Computed values

In₂ZnCa₃ (Cmmm, no. 65) / DFT (r2SCAN) / volume-specific absorption cross-section σ_abs/V of a small sphere in H₂O (400–700 nm): 25 μm²/μm³ / volume-specific absorption cross-section σ_abs/V of a small sphere in H₂O (700–1350 nm): 7.1 μm²/μm³
WTiO₅ (Amm2, no. 38), under biaxial strain of -2% in the (010) plane / DFT (r2SCAN) / volume per atom: 12.6 Å3/atom
Co₇Rh₂Ru₃ (P3m1, no. 156) / MACE-MPA-0 (machine-learned potential) / elastic modulus C44: 93.45 GPa / Poisson's ratio from the Hill-averaged bulk and shear moduli: 0.280
Sn₂Sb₂Se₅ (P-3m1, no. 164) / r2SCAN shifted to the HSE06 gap + SOC / refractive index in the long-wavelength limit: 5.66 / clamped-ion dielectric permittivity ε(∞): 32.1 / refractive index at 589 nm: 5.21 / long-wavelength birefringence: 0.313 / birefringence (λ = 589 nm): 1.211 / direct absorption onset at α = 1 μm⁻¹: 0.46 eV
TlTe₂ (C2/m, no. 12) / WC / volume per atom: 33.1 Å3/atom
Zn₂SrBaO₂Se₂ (P3m1, no. 156) / DFT (r2SCAN) (remark: signs depend on the cell's orientation) / d33 coefficient for second-harmonic generation: 5.42 pm/V / d22 coefficient for second-harmonic generation: -1.94 pm/V / d31 coefficient for second-harmonic generation: -0.19 pm/V
NiCaAs (P-6m2, no. 187) / DFT (r2SCAN) / average Bader volume of Ca: 13.7 Å3 / average Bader volume of Ni: 18.1 Å3 / average Bader volume of As: 26.1 Å3
AlAgGe₂O₆ (C2/c, no. 15), substitutional F impurity at the O site (F_O), at (0.12, 0.11, 0.69), Wyckoff 8f, μi from equilibrium with the crystal's decomposition phases / r2SCAN with HSE06 band edges / formation energy with the Fermi level at midgap: 1.90 eV
rhombohedral RbNdSe₂ (0001) with a hexagonal Ti₃Al (10-10) overlayer / r2SCAN+rVV10 with HSE06 band edges (remark: this method failed a lab check: a barrier's change between two metals on one substrate; 4f levels left out) / n-type Schottky barrier: 2.45 eV / p-type Schottky barrier: 0.06 eV
IrFeNbMg (F-43m, no. 216) / DFT (r2SCAN) / Fe spin moment magnitude (with SOC): 2.53 Bohr magnetons / Ir spin moment magnitude (with SOC): 0.20 Bohr magnetons
VCoMg₆O₈ (P4/mmm, no. 123) / r2SCAN+U / number of electrons in occupied 3d states per Co atom: 7.2 / centre of gravity of the occupied Co 3d states with respect to the top of the valence band: -4.62 eV / number of electrons in occupied 3d states per V atom: 3.6 / centre of gravity of the occupied V 3d states with respect to the top of the valence band: -1.33 eV / number of electrons in occupied 2p states per O atom: 5.4 / centre of gravity of the occupied O 2p states with respect to the top of the valence band: -5.29 eV
ZnHgCd₄Te₆ (P3m1, no. 156) / Stillinger-Weber (force field) / volume per atom: 32.9 Å3/atom
Ni₃CoSi₈ (Pm-3m, no. 221), absolute temperature 300 K / DFT (r2SCAN) / cutoff frequency for 50% of the phonon heat transport: 139 cm⁻¹ / cutoff frequency for 90% of the phonon heat transport: 299 cm⁻¹
1T-tin disulfide, absolute temperature 600 K / r2SCAN+rVV10 / cubic-to-harmonic force ratio in percent at classical thermal displacements: 22 / percentage of the inverse lifetime of heat-carrying phonons due to four-phonon collisions: 8 / Wigner coherence term as a percentage of total κL: 2
Ga₂Cu₂SeS₃ (C2, no. 5) / DFT (PBEsol) (remark: doubtful) / relative permittivity εr (electronic contribution, averaged over directions): 9.549 / zero-frequency electronic refractive index (directional average): 3.090
Lu₃Sb₅O₁₂ (I-43m, no. 217) / DFT (r2SCAN) / incompressibility: 77 GPa
In7AlP8 (F-43m), P vacancy, site 16e at 0.88 0.88 0.88, in the growth that favours it most / r2SCAN+rVV10 with HSE06 band edges / formation energy at the VBM for charge state +3: 1.05 eV / formation energy at the VBM for charge state +2: 1.39 eV / formation energy at the VBM for charge state +1: 0.98 eV / formation energy at the VBM for charge state 0: 2.03 eV / formation energy at the VBM for charge state -1: 3.12 eV / formation energy at the VBM for charge state -2: 5.05 eV
Zn₂Co₃Ge₂ (R-3m, no. 166), substitutional Pd impurity at the Co site (Pd_Co) (11-fold site), 1 out of 12 / DFT (PBEsol) / substitution energy E_sub: -0.29 eV
GaZn₂AgSe₄ (I-42m, no. 121), antisite Ga on the Zn sublattice (Ga_Zn), in the growth environment that most promotes this defect / r2SCAN with HSE06 band edges / formation energy with the Fermi level at midgap: 0.19 eV
ZnPd₃ (I4/mmm, no. 139) / DFT (r2SCAN) / number of electrons in occupied 4d states per Pd atom: 9.4 / centre of gravity of the occupied Pd 4d states with respect to the Fermi energy: -2.60 eV / number of electrons in occupied 3d states per Zn atom: 10 / centre of gravity of the occupied Zn 3d states with respect to the Fermi energy: -7.02 eV
ZnAg₂SiS₂Se₂ (Fmm2, no. 42) / hybrid DFT (HSE06) / volume per atom: 22.7 Å3/atom
PdSe₀.₅S₀.₅ (P4₂/m, no. 84), random alloy / hybrid DFT (HSE06) / calculated direct gap Eg^dir: 0.87 eV
Fe₄Ge (I4/m, no. 87) / DFT (r2SCAN) / volume per atom: 12.2 Å3/atom
SrMgCu (P-62m) / DFT (r2SCAN) / position of the reflectivity dip: 430 nm / dip reflectivity R_dip: 50 %
AgNCO (R3m, no. 160), in the unit cell of NaNCO / G0W0+BSE / electron–hole binding energy of the lowest direct excitonic state: 0.675 eV / n(589 nm) with excitonic effects: 1.838
SnCdCaO₄ (Imma, no. 74) / DFT (r2SCAN) / m*_DOS (electrons): 0.34 m_0 / electron effective density of states (Nc) at 300 K: 5e+18 cm⁻³ / energy offset of the second conduction band from the first: 3.06 eV / effective mass of holes: 2.4 m_0 / hole density-of-states effective mass: 4.6 m_0 / effective DOS Nv (T = 300 K): 2.4e+20 cm⁻³
barium selenite (BaSeO₃) (P2₁/m, no. 11) / DFT (r2SCAN) / m* of holes at 23° from the a-axis: 1.5 m_0 / hole effective mass at 23 degrees from the direction perpendicular to the ab plane: 2.0 m_0 / hole effective mass along b: 5.8 m_0
CrMo₃B₄ (Amm2, no. 38) / DFT (r2SCAN) / perceptual lightness L*: 80 / a*: -1 / CIELAB b* (+ yellow, − blue): 8 / metric chroma C*ab: 8
PtPd₃Mn₄ (P4/mmm, no. 123) / PET-OMat-S (machine-learned potential) (remark: not the ground state) / lowest zone-center optical phonon frequency (negative if imaginary): 60.39 cm⁻¹
an amorphous solid of 37.5% Li, 12.5% P, 50.0% S by atoms / r2SCAN+rVV10 (remark: a learned potential made the glass; its conductivities tend to be high) / κ_min (Cahill-Pohl, 300 K): 0.68 W m-1 K-1 / Cahill-Pohl minimum thermal conductivity at high temperature: 0.73 W m-1 K-1 / speed of sound (longitudinal): 4.56 km s⁻¹ / transverse sound velocity: 2.46 km s⁻¹
PdCoGe (Cmcm, no. 63), double counting: fixed, kelvin: 600 / PBEsol+DMFT at 600 K with a fixed double counting / spectral weight on magnetic ions normalised to the total at the poorer edge of the DMFT energy gap, assigned 0 if there is no gap or a broad band sets it: 0.00 %
In₂Cu₃NiHf₂ (P3m1, no. 156) / DFT (r2SCAN) / real part of the relative permittivity at 633 nm: 11 / imaginary part of the dielectric function at 633 nm: 20